Computed values

We ran r²SCAN and r²SCAN+rVV10 on Sr2Ca2BiSbO in I4mm and found that its highest linear electro-optical (Pockels) coefficient is 1.14 pm/V, its maximum electro-optic figure of merit n³r is 26.2 pm/V and its max. EO figure of merit n³r/εr (εr parallel to the field) is 1.33 pm/V.

When ordered Cd0.5Zn0.5Se0.5S0.5 in P3m1 is calculated with r²SCAN, the highest linear electro-optical (Pockels) coefficient is 3.05 pm/V, the maximum electro-optic figure of merit n³r is 44.3 pm/V and the max. EO figure of merit n³r/εr (εr parallel to the field) is 4.71 pm/V.

We ran r²SCAN on ordered MgSn0.5Si0.5N2 in I-42m and found that its highest linear electro-optical (Pockels) coefficient is 1.12 pm/V, its maximum electro-optic figure of merit n³r is 12.0 pm/V and its max. EO figure of merit n³r/εr (εr parallel to the field) is 1.35 pm/V.

When MgP2 in P43212 is calculated with r²SCAN, the highest linear electro-optical (Pockels) coefficient is 0.06 pm/V, the maximum electro-optic figure of merit n³r is 1.10 pm/V and the max. EO figure of merit n³r/εr (εr parallel to the field) is 0.12 pm/V.

We ran r²SCAN on BaAlF5 in P212121 and found that its highest linear electro-optical (Pockels) coefficient is 0.70 pm/V, its maximum electro-optic figure of merit n³r is 2.29 pm/V and its max. EO figure of merit n³r/εr (εr parallel to the field) is 0.28 pm/V.

We ran r²SCAN and r²SCAN+rVV10 on SiSe in Cmc21 and found that its highest linear electro-optical (Pockels) coefficient is 96.4 pm/V, its maximum electro-optic figure of merit n³r is 2494 pm/V and its max. EO figure of merit n³r/εr (εr parallel to the field) is 169 pm/V.

We ran r²SCAN and r²SCAN+rVV10 on Mg2CdTe3 in Cc and found that its highest linear electro-optical (Pockels) coefficient is 3.65 pm/V, its maximum electro-optic figure of merit n³r is 49.1 pm/V and its max. EO figure of merit n³r/εr (εr parallel to the field) is 6.03 pm/V.

When MgCdS2 in P3m1 is calculated with r²SCAN, the highest linear electro-optical (Pockels) coefficient is 1.89 pm/V, the maximum electro-optic figure of merit n³r is 18.0 pm/V and the max. EO figure of merit n³r/εr (εr parallel to the field) is 2.44 pm/V.

We ran r²SCAN and r²SCAN+rVV10 on ordered In0.2Al0.8Sb in Imm2 and found that its highest linear electro-optical (Pockels) coefficient is 2.85 pm/V, its maximum electro-optic figure of merit n³r is 102 pm/V and its max. EO figure of merit n³r/εr (εr parallel to the field) is 8.28 pm/V.

We ran r²SCAN on Ca2Nb2O7 in P21 and found that its highest linear electro-optical (Pockels) coefficient is 18.0 pm/V, its maximum electro-optic figure of merit n³r is 174 pm/V and its max. EO figure of merit n³r/εr (εr parallel to the field) is 5.17 pm/V.

When ordered YAgTe1.5Se0.5 in Cm is calculated with r²SCAN and r²SCAN+rVV10, the highest linear electro-optical (Pockels) coefficient is 3.52 pm/V, the maximum electro-optic figure of merit n³r is 94.9 pm/V and the max. EO figure of merit n³r/εr (εr parallel to the field) is 5.50 pm/V.

When Y4C3 in I-43d is calculated with r²SCAN, the highest linear electro-optical (Pockels) coefficient is 8.39 pm/V, the maximum electro-optic figure of merit n³r is 427 pm/V, the max. EO figure of merit n³r/εr (εr parallel to the field) is 5.23 pm/V and the real part of the refractive index is 3.706.